Compound & Symmetry & Functional & Remark & Highest zone-center phonon frequency [cm-1] \\
\hline
Cs$_2$SrZn$_2$Se$_3$S & Cm, #8 & r²SCAN & without LO-TO splitting & 251 \\